Computed values

[HSE06 hybrid DFT] ZnGa4As4S (#160): κL along the highest-κL direction (BTE, HSE06, 300 K) = 22.11 W/m·K
[HSE06 hybrid DFT] Ga2GeO5 (Pnnm): κL along the highest-κL direction (BTE, HSE06, 300 K) = 5.29 W/m·K
[HSE06 hybrid DFT] ordered Ga0.5Al0.5Sb (#115), temperature: 300, grain: 20: κL along the highest-κL direction (BTE, HSE06, 300 K) = 47.16 W/m·K, directionally averaged lattice thermal conductivity κL of the isotopically pure crystal at room temperature from the HSE06 phonon BTE = 46.78 W/m·K, 4ph share of the total scattering rate of heat-carrying phonons at room temperature (HSE06 phonon BTE) = 18.6 %, cutoff MFP giving half of the total lattice thermal conductivity at room temperature by the BTE with the HSE06 hybrid functional = 1267.1 nm, a-axis lattice thermal conductivity at room temperature (BTE, HSE06) = 47.16 W/m·K, b-axis lattice thermal conductivity at room temperature (HSE06, phonon BTE) = 47.16 W/m·K
[HSE06 hybrid DFT] AgIn2SbTe2 (I-4m2): κL along the highest-κL direction (BTE, HSE06, 300 K) = 3.59 W/m·K
[HSE06 hybrid DFT] BiB3O6 (#5), temperature: 300: κL along the highest-κL direction (BTE, HSE06, 300 K) = 6.60 W/m·K, directionally averaged lattice thermal conductivity κL of the isotopically pure crystal at room temperature from the HSE06 phonon BTE = 3.80 W/m·K, 4ph share of the total scattering rate of heat-carrying phonons at room temperature (HSE06 phonon BTE) = 29.0 %, cutoff MFP giving half of the total lattice thermal conductivity at room temperature by the BTE with the HSE06 hybrid functional = 9.6 nm, a-axis lattice thermal conductivity at room temperature (BTE, HSE06) = 6.35 W/m·K, b-axis lattice thermal conductivity at room temperature (HSE06, phonon BTE) = 3.23 W/m·K